Computed values

Ag2Al3 (space group P1) by r²SCAN → electronic DOS at the Fermi energy 0.32 per eV per atom
BaSbF5 (space group Pbcm) by r²SCAN → Ba 5p orbital occupancy per atom 6.0, occupied Ba 5p band center relative to the valence band maximum -10.11 eV, Sb 5s orbital occupancy per atom 1.6, occupied Sb 5s band center relative to the valence band maximum -5.04 eV, Sb 5p orbital occupancy per atom 1.2, occupied Sb 5p band center relative to the valence band maximum -3.61 eV
CsYbCoS3 (space group Cmcm), for T = 300 K by r²SCAN+rVV10 → median free path of the heat carriers 17 nm, median phonon group velocity (heat-carrying modes) 1.5 km/s, median phonon lifetime (heat-carrying modes) 12 ps
BaPt4Bi12 (space group Im-3) by r²SCAN+rVV10 → Fermi-level DOS projected onto Ba 5d orbitals (per eV per Ba atom) 0.43, Fermi-level DOS projected onto Pt 5d orbitals (per eV per Pt atom) 0.38, Fermi-level DOS projected onto Bi 6s orbitals (per eV per Bi atom) 0.081, Fermi-level DOS projected onto Bi 6p orbitals (per eV per Bi atom) 0.45
Ca2CuZn3Ga4 (space group P-4m2) by r²SCAN → shear modulus of elasticity 30.2 GPa, modulus of elasticity in tension 78.9 GPa, Poisson's ratio 0.30, density ρ 5.55 g/cc, modulus of hydrostatic compression 66.5 GPa, Ranganathan–Ostoja-Starzewski anisotropy index 0.40
Rh3ZnIn3 (space group R-3m) by r²SCAN → V_zz at the In nucleus 16.0 ×10²¹ V/m², (V_xx − V_yy)/V_zz at the In site 0.04, In quadrupolar coupling constant C_Q (absolute value) 299 MHz, highest nuclear quadrupole resonance frequency of indium 49.9 MHz
strontium disilicide (SrSi2) (space group P4_332), positive charge carriers (holes) by HSE06 with spin–orbit coupling → peak τ-scaled power factor σS²/τ at 300 K 10 ×10¹⁰ W/(m K² s), peak τ-scaled power factor σS²/τ at 600 K 29 ×10¹⁰ W/(m K² s), peak τ-scaled power factor σS²/τ at 900 K 41 ×10¹⁰ W/(m K² s)
Ag3TeSe (space group R32) by HSE06 → computed band gap with SOC 0.00 eV
RaPbCl6 (space group R-3) by PBEsol → hole effective mass (harmonic mean over directions) 1.947 m_e
silicon monosulfide (SiS) (space group Cmc2_1) by HSE06 with spin–orbit coupling → a-axis electrical conductivity per relaxation time σ/τ of the undoped material at 600 K 0.00077 ×10¹⁸ per Ω m s, a-axis electrical conductivity per relaxation time σ/τ of the undoped material at 900 K 0.021 ×10¹⁸ per Ω m s, ratio of b-axis electrical conductivity to relaxation time at 600 K without doping 0.00049 ×10¹⁸ per Ω m s, ratio of b-axis electrical conductivity to relaxation time at 900 K without doping 0.012 ×10¹⁸ per Ω m s, relaxation-time-normalized electrical conductivity of the undoped crystal parallel to the c axis at 600 K 0.0044 ×10¹⁸ per Ω m s, relaxation-time-normalized electrical conductivity of the undoped crystal parallel to the c axis at 900 K 0.12 ×10¹⁸ per Ω m s
MoNbS4 (space group Pmmn) by LDA (remark: doubtful: it includes the strain energy of another functional's geometry) → E_form -1.2 eV/atom
ferroelectric lithium tantalate, point defect Ta_i by r²SCAN with HSE06 band edges (remark: further charges may be stable) → number of unpaired electrons in the +5 charge state 0.00, number of unpaired electrons in the +4 charge state 1, number of unpaired electrons in the +3 charge state 0.00, number of unpaired electrons in the +1 charge state 0.00
AgAlTeSe (space group I212121), F on Se's site by r²SCAN+rVV10 with HSE06 band edges → ZPL energy for electron capture by the 0 charge state 1.21 eV, structural relaxation energy after a defect of charge 0 captures an electron 0.34 eV, ⟨ħω⟩ (e⁻ capture, initial q = 0) 27 meV, lower limit of the Huang-Rhys parameter for electron capture at q = 0 12.6, classical electron capture barrier for charge state 0 0.55 eV, PL peak position for radiative electron capture by the 0 charge state 0.87 eV
Ag2PbSSe2 (space group Cmc2_1) by PET-OMAD-S (machine-learned potential) → shear modulus (VRH average) 9.99 GPa, isotropic Young's modulus in the Voigt–Reuss–Hill (VRH) scheme 28.07 GPa, Poisson's ratio (Hill) 0.405, longitudinal sound velocity v_l (polycrystalline) 3.136 km/s, v_t (polycrystal) 1.256 km/s, Debye temperature from elastic wave velocities 141.6 K
Hg2PbBi5 (space group Cm), +0.8% (010) biaxial strain by PBEsol → average volume per atom 29 Å³ per atom
HfZr2Ni3PdAs4 (space group Pm) by r²SCAN with spin–orbit coupling (remark: The undoped crystal's own electrons and holes change the coefficient by 10 μV/K or more up to 10²¹ per cm³ at 300 K, up to 10²¹ at 600 K and up to 10²¹ at 900 K, and the second set's often at heavier doping and lower temperature too. Those values, of which some even have their sign reversed, hang on the overlap, and on giving electrons and holes the same relaxation time. r2SCAN can close a real gap. HSE06 gives these bands no gap) → Seebeck coefficient along the most conductive principal axis at 300 K without doping 23 μV K⁻¹, Seebeck coefficient along the most conductive principal axis at 600 K without doping 33 μV K⁻¹, Seebeck coefficient along the most conductive principal axis at 900 K without doping 38 μV K⁻¹, Seebeck coefficient α without doping (second most conductive axis, T = 300 K) -25 μV K⁻¹, Seebeck coefficient α without doping (second most conductive axis, T = 600 K) -47 μV K⁻¹, Seebeck coefficient α without doping (second most conductive axis, T = 900 K) -65 μV K⁻¹
C11H19Cl2FeN2PS (space group P-1) by r²SCAN+rVV10 → Cl 3p orbital occupancy per atom 5.6, occupied Cl 3p band center relative to the valence band maximum -3.49 eV
RbCuBeSe2 (space group Cmme) by r²SCAN → hull distance 45 meV per atom, cohesive energy E_c 3.54 eV/atom, density ρ 4.40 g/cc
Li2PaSe3 (space group Immm) by r²SCAN+rVV10 → computed E_g 0.7 eV
9R lithium metal (space group R-3m) by linear response in r²SCAN → electron-phonon coupling parameter λ_el-ph 0.37 [experiment: Li (phase not stated): electron–phonon coupling constant 0.4 (recommended thermodynamic lambda)]
xenotime thulium orthophosphate by HSE06 (remark: the highest of several in any direction) → LO phonon frequency at Γ 1211 cm^-1
NbV4Cr5 (space group P4/mmm) by r²SCAN → shear modulus of elasticity 60.7 GPa, modulus of elasticity in tension 159 GPa, Poisson's ratio 0.31, density ρ 6.95 g/cc, modulus of hydrostatic compression 140 GPa, Ranganathan–Ostoja-Starzewski anisotropy index 0.90
Ra2CeUO6 (space group Fm-3m) by r²SCAN+U → hull distance 0.0 meV per atom, density ρ 8.43 g/cc
Bi2InSb3Te9 (space group P3m1), point defect Sb_i^0, 45-site supercell, all Δμ = 0 relative to the elemental phases by r²SCAN+rVV10 (remark: doubtful: a label or description may not fit the structure that was computed) → formation energy 1.6 eV